DFT results

| formula | symmetry | case | functional | remark | result |
|---|---|---|---|---|---|
| Ca1 O4 Se1 | I41/a | chlorine on the oxygen site | HSE | - | transition level above valence band (+1/0) 3.16 eV; transition level below conduction band (+1/0) 2.62 eV; transition level above valence band (0/-1) 3.35 eV; transition level below conduction band (0/-1) 2.43 eV |
| Sc1 W1 | P4/nmm | - | r²SCAN | - | colour CIELAB (L*) 76; colour CIELAB (a*) 4; colour CIELAB (b*) 0.00; colour CIELAB (C*) 4 |
| Au1 Ca1 Ga1 Mg1 | Cmc21 | - | r²SCAN | - | mean Bader charge (Ca) 1.36 e; mean Bader charge (Mg) 1.40 e; mean Bader charge (Au) -2.09 e; mean Bader charge (Ga) -0.67 e |
| Fe1 Mo2 O8 Rb1 | P-3m1 | - | HSE06+D3 | D3 may have made this false | calculated band gap 3.9 eV |
| Ca1 Ge1 Sr1 | Pnma | - | r²SCAN | - | mean on site force constant (Sr) 50 N/m; mean on site force constant (Ca) 70 N/m; mean on site force constant (Ge) 65 N/m |
| Ca1 In1 Sn1 | P63/mmc | at 1 gigapascals | r²SCAN+SOC | - | volume 26 Å³/atom |
| Ca1 Sb2 Zn2(10-12) surface | P-3m1 | a half layer of Ca termination above Zn | r²SCAN+rVV10 | - | outer atoms move out from slab middle (Ca) -0.26 Å |
| Al1 Fe3 Y2 | P63/mmc | - | r²SCAN | - | mean Bader basin volume (Y) 15.8 Å³; mean Bader basin volume (Fe) 19.0 Å³; mean Bader basin volume (Al) 16.9 Å³ |
| Au3 Bi2 Ge2 | C2/m | - | r²SCAN+rVV10 | - | electrons per atom (filled shells, Bi 6s) 1.9; band centre from the Fermi level (filled shells, Bi 6s) -11.12 eV; electrons per atom (filled shells, Bi 6p) 3.1; band centre from the Fermi level (filled shells, Bi 6p) -3.10 eV |
| Y2PdCu3 | Fmmm | - | r²SCAN | - | absorption of a small sphere in water (400 to 700 nm) 24 μm²/μm³; absorption of a small sphere in water (700 to 1350 nm) 4.0 μm²/μm³ |
| O6 P2 Pt1 | Pmna | fluorine on the oxygen site, 8i site at (0.11, 0.26, 0.83) | HSE | - | transition level above valence band (+1/-1) 1.59 eV; transition level below conduction band (+1/-1) 2.80 eV |
| Ge1 I2 | P63mc | - | r²SCAN+rVV10 | - | rms displacement along one axis at 0 K (Ge) 0.057 Å; rms displacement along one axis at 0 K (I) 0.045 Å |
| Cl2 O2 Zn1 | P-1 | - | HSE | - | calculated band gap 4.9 eV |
| AgZnVO4 | I-4 | Si on V's site | r²SCAN with HSE06 band edges | further charges may be stable | zero phonon line (electron capture at charge 0) 2.35 eV; relaxation energy (electron capture at charge 0) 0.80 eV; mean phonon energy (electron capture at charge 0) 47 meV; classical barrier to nonradiative capture (electron capture at charge 0) 0.76 eV; emission peak if radiative (electron capture at charge 0) 1.56 eV; emission width at 300 K (electron capture at charge 0) 0.54 eV |
| Au1 In1 Sr3 | C2/m | - | r²SCAN | - | elastic constant (C46) -0.5 GPa |
| Al1 In2 Zr1 | I4/mmm | in the unit cell of ZrIn2Ga | GGA-PBEsol | - | density of states within about 0.2 eV of the Fermi level 0.321 states/eV per atom; mean Fermi velocity 6.589 10⁵ m/s; Drude plasma energy (mean over directions) 4.572 eV; Drude plasma energy (in the basal plane) 4.721 eV; Drude plasma energy (along c) 4.258 eV; resistivity times mean free path, ρλ (mean over directions) 18.00 10⁻¹⁶ Ω m² |